First-principles data

- sodium yttrium silver selenide NaY$_{2}$AgSe$_{4}$ (P2/m, #10): GGA-PBEsol volume of the unit cell (Z = 1) 190.6 Å³, volume per atom 23.82 Å³
- CsRbSCl6 (P42/mmc): WC volume of the conventional unit cell (Z = 2) 496.5 Å³
- radium manganese oxide RaMnO$_{3}$ (P6$_{3}$/mmc, #194): r2SCAN+U unit cell volume 144.8 Å³, number of atoms in the cell 10
- K2SiF6 (Fm-3m): r2SCAN+rVV10 unit cell volume 498.2 Å³, number of formula units Z 4